Formula  Functional  Remark  Vibrational entropy at 300 K [k_B per atom]  Zero-point vibrational energy [meV/atom]
glassy Si–C–N (45 at.% Si, 25 at.% C and 30 at.% N, mass density 2.381 g cm⁻³)  r2SCAN+rVV10  a learned potential made the glass  1.32  101